DFT results

Mn₄FeRu₃Ni₄Ga₄ (P-43m, no. 215) by DFT-PBEsol (remark: another spin order may be lower) => magnetic moment 15.99 μB/formula unit
BaZnTi2N4 (Pc) by DFT-r2SCAN => magnetic moment 0.00 μB/formula unit
BiMoO₄ (Cmcm, no. 63) by DFT-r2SCAN => magnetic moment 0.00 μB/formula unit
LaPaO₄ (Pbcm, no. 57) by DFT-r2SCAN => magnetic moment 0.00 μB/formula unit
cubic K₃Bi (Fm-3m, no. 225) by DFT-r2SCAN => magnetic moment 0.00 μB/formula unit
Ca₂PaP₃ (C2/m, no. 12) by DFT-r2SCAN => magnetic moment 0.00 μB/formula unit
Na3Ni4O8 (P1) by r²SCAN+U (remark: the magnetic order is undecided) => magnetic moment 0.00 μB/formula unit
Ce2O3 (P-3m1) by rVV10+SOC (remark: other calculations of this phase find no net moment) => magnetic moment 1.93 μB/formula unit